Computed values

1. Br2 Te7 (space group C2/m): rev-vdW-DF2 net moment m per formula unit 0.00 Bohr magnetons
2. K3 O13 Si2 Ta3 (space group P6̄2m): r2SCAN+rVV10 net moment m per formula unit 0.00 Bohr magnetons
3. Ca3 Ne1 O4 Tl2 (space group P3̄m1): r2SCAN meta-GGA net moment m per formula unit 0.00 Bohr magnetons
4. La2HfN3 (space group C2/m): r2SCAN meta-GGA net moment m per formula unit 0.00 Bohr magnetons
5. Ag3 Ca1 F12 (space group R3̄c): r2SCAN meta-GGA net moment m per formula unit 1.00 Bohr magnetons
6. Hf2 O8 Ti1 V1 (space group P2/m): WC (remark: another spin order may be lower) net moment m per formula unit 1.00 Bohr magnetons
7. Mg4 O5 V1 (space group I4/m): HSE06 hybrid DFT net moment m per formula unit 0.00 Bohr magnetons
8. O5 V1 Y2 (space group C2/c): r2SCAN+U net moment m per formula unit 1.00 Bohr magnetons
9. Al1 Fe1 La2 S6 (space group Fm3̄m): r2SCAN+rVV10 (remark: another spin order may be lower) net moment m per formula unit 4.15 Bohr magnetons
10. Ca1 O6 Rh2 (space group P3̄1m): TASK (remark: other calculations of this phase find no net moment) net moment m per formula unit 3.97 Bohr magnetons
11. manganese(II) bromide (space group P1̄): r2SCAN+rVV10 net moment m per formula unit 0.00 Bohr magnetons
12. ilmenite-type manganese metastannate (space group R3̄): r2SCAN meta-GGA net moment m per formula unit 0.00 Bohr magnetons
13. Be3 Mg1 Pd4 (space group P4/mmm): r2SCAN meta-GGA net moment m per formula unit 0.00 Bohr magnetons
14. C₁₉H₁₂CoN₄O₄ (space group Cc): r2SCAN+rVV10 net moment m per formula unit 3.00 Bohr magnetons
15. Al3VO4Cl4 (space group Fmm2): rVV10 (remark: another spin order may be lower) net moment m per formula unit 2.00 Bohr magnetons
16. MgSi4B2 (space group Cmcm): DFT (PBE) net moment m per formula unit 0.00 Bohr magnetons
17. Cr1 O3 V1 (space group R3m): r2SCAN+U net moment m per formula unit 5.0 Bohr magnetons
18. Ca1 Cu3 Ge2 O12 V2 (space group Pn3̄): r2SCAN meta-GGA net moment m per formula unit 0.00 Bohr magnetons
19. K4 Mn1 O14 V4 Zn1 (space group P4₂/m): r2SCAN+U (remark: the magnetic order is undecided) net moment m per formula unit 0.00 Bohr magnetons
20. Al1 Co1 Mg1 O4 (space group Imma): r2SCAN+U net moment m per formula unit 0.00 Bohr magnetons
21. Cu5 F8 Mn1 (space group R3̄m): PBE+U (remark: another spin order may be lower) net moment m per formula unit 6.0 Bohr magnetons
22. Cu1 Mn1 O2 (space group I4₁22): DFT (PBEsol) (remark: another spin order may be lower) net moment m per formula unit 3.40 Bohr magnetons
23. V2GeC (space group P63/mmc): revPBE+D3 net moment m per formula unit 0.00 Bohr magnetons
24. In1 Mg2 Mo1 O6 (space group R3): PBEsol+SOC (remark: another spin order may be lower) net moment m per formula unit 0.99 Bohr magnetons
25. Ag1 Ge1 Pd3 (space group I4/mmm): r2SCAN meta-GGA net moment m per formula unit 0.00 Bohr magnetons
26. Al3 B1 O6 (space group P1̄): r2SCAN meta-GGA net moment m per formula unit 0.00 Bohr magnetons
27. AgAu (space group P-6m2): r2SCAN meta-GGA net moment m per formula unit 0.00 Bohr magnetons
28. Pd7AuAs2 (space group I4/mmm): r2SCAN meta-GGA net moment m per formula unit 0.00 Bohr magnetons
29. BaNi2(AsO4)2 (space group R-3): r2SCAN+U net moment m per formula unit 0.00 Bohr magnetons
30. F6 K1 Na1 Ti1 (space group P4/nmm): r2SCAN+rVV10 net moment m per formula unit 0.00 Bohr magnetons
31. F4 Mg1 Mn1 (space group P2/c): r2SCAN+U+rVV10 (remark: the magnetic order is undecided) net moment m per formula unit 0.00 Bohr magnetons
32. As1 Rh1 Ti1 (space group P6̄2m): r2SCAN+rVV10 net moment m per formula unit 0.00 Bohr magnetons